Simulation summary

* Gd3Ga5O12 (Ia-3d): optB88-vdW (remark: in its own antiferromagnetic order) total magnetic moment 0.00 μB per formula unit
* Ni6SnGe3Si2 (Pmn21): r2SCAN total magnetic moment 0.00 μB per formula unit
* half-Heusler LiMgP (F-43m, no. 216): r2SCANh total magnetic moment 0.00 μB per formula unit
* LuTiTaO6 (P2_1/c, no. 14): r2SCAN total magnetic moment 0.00 μB per formula unit
* CoAu2In2 (P-3m1, no. 164): r2SCAN (remark: another spin order may be lower) total magnetic moment 2.07 μB per formula unit
* UCuC2 (P4/nmm, no. 129): HSE06 (remark: another spin order may be lower) total magnetic moment 1.24 μB per formula unit
* FeZnSn2O6 (R3): HSE06 (remark: another spin order may be lower) total magnetic moment 4.04 μB per formula unit
* MgAg6Sn (P4/mmm, no. 123): r2SCAN total magnetic moment 0.00 μB per formula unit
* SrAg2As2O7 (C2, no. 5): r2SCAN total magnetic moment 0.00 μB per formula unit
* CoNiCu (P3m1, no. 156): PBE (remark: other calculations of this phase find no net moment) total magnetic moment 2.20 μB per formula unit
* LiRhSeS (P3m1, no. 156): PBE total magnetic moment 0.00 μB per formula unit
* DyTiO2N (Pna2_1, no. 33): MS2 (remark: 4f moments left out) total magnetic moment 0.00 μB per formula unit
* GeTa2O6 (Cc, no. 9): PBE total magnetic moment 0.00 μB per formula unit
* chromium(III) arsenite (P-31c, no. 163): r2SCAN+rVV10 total magnetic moment 0.00 μB per formula unit
* Rb3SiF7 (P4/mbm): PBE0 total magnetic moment 0.00 μB per formula unit
* BaPb (Cmcm, no. 63): r2SCAN total magnetic moment 0.00 μB per formula unit
* Ti2Si2O7 (C2/m, no. 12): r2SCAN+U total magnetic moment 0.00 μB per formula unit
* TlCuBeSe2 (Cmme): r2SCAN total magnetic moment 0.00 μB per formula unit
* MnCo2 (Fd-3m): HSE06 total magnetic moment 7.92 μB per formula unit
* FeCoNi2 (Fm-3m, no. 225): PBE (remark: another spin order may be lower) total magnetic moment 5.69 μB per formula unit
* C6H23N3NiO7Se (P-1, no. 2): vdW-DF-cx (remark: another spin order may be lower) total magnetic moment 2.00 μB per formula unit
* C10H22MnN4O16P4 (P-1, no. 2): vdW-DF-C09 total magnetic moment 5.00 μB per formula unit
* MnPt5 (Cmmm): LDA total magnetic moment 4.34 μB per formula unit
* Cs4FeSe2I2 (Immm, no. 71): r2SCAN+rVV10 total magnetic moment 0.00 μB per formula unit